## Ru2Al3 intermetallic (I4/mmm)
PBEsol results
e-ph resistivity at 300 K (I ∥ ab): 6.719 micro-ohm cm
phonon-induced electrical resistivity in the c direction at 300 K: 22.52 micro-ohm cm
λep: 0.165
average distance an electron travels between collisions at 300 K: 21.41 nm

## silver nickel fluoride (Ag3Ni2F7) (Cm)
r2SCAN+U results
crystal density: 6.27 g cm⁻³